Crystal & Symmetry & Theory & Result \\
\hline
Ti3IrRhIn3 & P-6, No. 174 & LDA & cell volume V 134.6 Å³; number of atoms in the cell 8; volume per atom 16.83 Å³ \\
Ir4Pt6Ni2CuAu3 & P1, No. 1 & PBEsol & volume of the conventional unit cell (Z = 1) 230.6 Å³ \\
C4S6 & P21/c, No. 14 & r2SCAN+D3(BJ) & unit cell volume 746.9 Å³; number of formula units Z 4; volume per atom 18.67 Å³ \\
Hf2Co2Pt & P4/mbm, No. 127 & r2SCAN & unit cell volume (Z = 2) 154.6 Å³ \\
In4GaP3Sb2 & Imm2, No. 44 & HSE06 & unit-cell volume 560.2 Å³; number of formula units Z 2; volume per atom 28.01 Å³ \\
Li7Nb12O24 & P-1 & r2SCAN & volume of the conventional unit cell (43 atoms) 468.3 Å³; volume per atom 10.89 Å³ \\
Ti3MoAl4 & C2/m, No. 12 & PET-OMAD-S (machine-learned potential) & conventional cell volume (16 atoms) 246.5 Å³; volume per atom 15.41 Å³ \\
Zn2Cd4S5Se & P1, No. 1 & PBEsol & unit-cell volume 278.7 Å³; number of formula units Z 1 \\
B3Al5As3Bi5 & R3m, No. 160 & PBEsol & unit cell volume (hexagonal axes, 48 atoms) 1164 Å³ \\
Cd2Mg2STe2Se & Amm2 & Hartree-Fock+SOC & volume of the conventional unit cell 510.6 Å³; number of atoms in the cell 16; volume per atom 31.91 Å³ \\
RhTe & P63mc, No. 186 & PBE & unit cell volume (4 atoms) 98.10 Å³; volume per atom 24.52 Å³ \\
Mg4VPAs6 & Cm & PET-OMAD-S (machine-learned potential) & volume of the unit cell (Z = 2) 588.0 Å³ \\
TiAg2 & P6/mmm, No. 191 & HSE06 & cell volume V 51.32 Å³; number of formula units Z 1; volume per atom 17.11 Å³ \\
TiSnSi2O8 & Pmmn, No. 59 & PBE & volume of the conventional unit cell (24 atoms) 235.3 Å³; volume per atom 9.803 Å³ \\
Co12Rh13H7 & R-3m, No. 166 & r2SCAN & cell volume V (hexagonal axes, 96 atoms) 992.6 Å³ \\
In3Al2P2N2As & Pm & SG4 & volume of the conventional unit cell 384.1 Å³; number of atoms in the cell 20 \\
IrPdGe & P-62m, No. 189 & TM & volume of the unit cell (Z = 3) 133.9 Å³ \\
Mo2SeTe3 & Pm, No. 6 & PBE+D3(BJ) & unit cell volume 278.2 Å³; number of formula units Z 2 \\
ordered Mg0.4Cd0.5Hg0.1Te & C222, No. 21 & PBEsol & cell volume (40 atoms) 1354 Å³; volume per atom 33.86 Å³ \\
ZrV2N & P4/nmm, No. 129 & vdW-DF-cx & volume of the conventional unit cell 103.2 Å³; number of atoms in the cell 8 \\
Ti2Co2Pt & Cmcm, No. 63 & r2SCAN & volume of the conventional unit cell (20 atoms) 271.4 Å³ \\
SrPdIn4 & Cmcm & PBEsol & unit cell volume 575.4 Å³; number of formula units Z 4; volume per atom 23.98 Å³ \\
Ru2Ir5Co5 & P3m1 & PET-OMat-S (machine-learned potential) & unit cell volume 156.9 Å³; number of formula units Z 1 \\
Mg2Zn2Se3Te & Pm & PET-OMAD-S (machine-learned potential) & cell volume 205.7 Å³; number of formula units Z 1 \\